DFT results

compound; space group; case; method; median mean free path of heat carriers [nm]; median group velocity vg of the heat carriers [km/s]; median heat-carrier lifetime [ps]
Ca2Sn3O8; C2/m; at 600 K; r²SCAN; 29; 3.2; 7.7
ordered Mg0.75Cd0.25O; Pmmm, #47; absolute temperature 300 K; r²SCAN; 24; 4.0; 6.2
RhFeMgO4; P4122, #91; absolute temperature 600 K; r2SCAN+U; 73; 3.7; 18
Mo2CrSe2S4; R3m, #160; absolute temperature 600 K; r2SCAN+rVV10; 63; 3.5; 14
Nd2SiO4Se; Pbcm, #57; absolute temperature 600 K; r²SCAN; 5.1; 2.0; 2.6
IrScYO6; P-31c, #163; absolute temperature 600 K; r²SCAN; 23; 2.8; 6.7
CdPbOCl2; P21/c, #14; absolute temperature 300 K; r²SCAN; 12; 1.4; 7.9
FeLiGe2O6; C2/c, #15; absolute temperature 300 K; r2SCAN+U; 35; 3.3; 9.1
Hf3Te2; I4/mmm, #139; absolute temperature 600 K; r2SCAN+rVV10; 19; 1.9; 8.2
Cr8FeZn3S16; R3m, #160; absolute temperature 300 K; r²SCAN; 170; 3.2; 37
HfLaSbO6; P-31c, #163; absolute temperature 300 K; r²SCAN; 29; 2.6; 10
GaSiPS; P3m1, #156; absolute temperature 300 K; r2SCAN+rVV10; 150; 3.2; 52